RPBE run on AcPd2Ga2 (space group I4/mmm), (001) surface finished: energy of hydrogen adsorption with the revised Perdew–Burke–Ernzerhof (RPBE) functional = -0.29 eV, ΔE_ads(CO) at the RPBE level = -0.98 eV, relative adsorption energy Ead(H) − Ead(CO) at the RPBE level = 0.69 eV
RPBE run on FeCrP2 (110) surface (space group Pmc21, orthorhombic) finished: energy of hydrogen adsorption with the revised Perdew–Burke–Ernzerhof (RPBE) functional = -0.24 eV
RPBE run on Pd8NbTi (001) surface (space group Amm2, orthorhombic) finished: energy of hydrogen adsorption with the revised Perdew–Burke–Ernzerhof (RPBE) functional = -0.28 eV, ΔE_ads(OH) at the RPBE level = 0.70 eV, relative adsorption energy Ead(H) − Ead(OH) at the RPBE level = -0.98 eV
RPBE run on UThAs2 (110) surface (space group P4/mmm, tetragonal) finished: energy of hydrogen adsorption with the revised Perdew–Burke–Ernzerhof (RPBE) functional = 0.54 eV